Simulation summary

[DFT (r2SCAN)] LaPdGe3 (space group P2/m, no. 10): abs(CQ) for Pd = 78.8 MHz, highest Pd NQR frequency = 23.6 MHz